Task: estimate the r²SCAN result for Cu1 Ru2 Sn1 (Pbcm).
Answer: density 10.74 g/cm³, energy above competing phases 189 meV/atom, cohesive energy 4.81 eV/atom and states at Fermi level 0.90 per eV per atom

Q: What does r²SCAN give for L12 TaCo3 (Pm-3m)?
A: The density is 12.54 g/cm³ and the states at Fermi level is 0.67 per eV per atom.
In the lab, TaCo3 (Pm-3m) shows a density of 12.25 g/cm³ (α, Cu3Au type, X-ray density, metastable phase, X-ray diffraction).

Task: estimate the r2SCAN+D4 result for Ag4 Li2 Te3 (P2_1/c).
Answer: density 6.90 g/cm³ and energy above competing phases 66 meV/atom

Task: estimate the HSE06 result for AlN (Fm-3m) (+0.75% uniaxial strain along [001]).
Answer: density 4.143 g/cm³, mean distance to the nearest neighbour 2.011 Å, shortest distance from Al to its first shell of neighbours 2.011 Å, longest distance from Al to its first shell of neighbours 2.031 Å and mean transverse strain -0.204 %
As measured, unstrained AlN (P63mc) has a density of 3.23 g/cm³ (298 K).

Task: estimate the r²SCAN result for melt-quenched amorphous Fe73B22Mo5 (remark: a learned potential made the glass).
Answer: density 7.470 g/cm³, mean coordination 12.2, mean bond length 2.482 Å and formation energy 0.037 eV/atom

Q: What does r²SCAN give for Bi1 O4 Ra2 (I4/mmm)?
A: The density is 8.90 g/cm³, the energy above competing phases is -12 meV/atom, the cohesive energy is 4.48 eV/atom and the states at Fermi level is 0.11 per eV per atom.

Task: estimate the r²SCAN result for Al1 P1 S2 Se1 Te1 (P1) (superlattice with 2/2 periodicity).
Answer: density 3.373 g/cm³, mean distance to the nearest neighbour 2.194 Å, lattice constant a 5.907 Å, lattice constant b 5.951 Å, lattice constant c 9.223 Å and mean distance from Se to its 2 nearest neighbours 2.326 Å

Task: estimate the r2SCAN+rVV10 result for Bi3 Cr2 (P2_1/c).
Answer: density 9.28 g/cm³, energy above competing phases 63 meV/atom, cohesive energy 2.96 eV/atom and states at Fermi level 0.22 per eV per atom

Task: estimate the rev-vdW-DF2 result for Ac1 Te3 (Cmcm).
Answer: density 7.42 g/cm³, energy above competing phases 7 meV/atom and states at Fermi level 0.22 per eV per atom

Task: estimate the r²SCAN result for Ba3 O9 Y4 (R3).
Answer: density 5.55 g/cm³, energy above competing phases 11 meV/atom and cohesive energy 6.48 eV/atom

Q: What does r²SCAN give for Ge2 La1 Ru2 (I4/mmm)?
A: The density is 8.582 g/cm³, the mean distance to the nearest neighbour is 2.615 Å, the lattice constant a is 4.308 Å, the lattice constant c is 10.14 Å and the mean distance from the Ru site to its 4 nearest neighbours is 2.438 Å.
Measurements on Ge2 La1 Ru2 (I4/mmm) find a = 4.288, c = 10.133 Å (CeAl2Ga2 type).

Q: What does r2SCAN+U+rVV10 give for Fe2O3 (iron sesquioxide) (C2/m)?
A: The density is 4.79 g/cm³ and the energy above competing phases is 106 meV/atom.
Experiment gives Fe2O3 (trigonal, R-3c) a density of 5240 kg/m³ (293 K).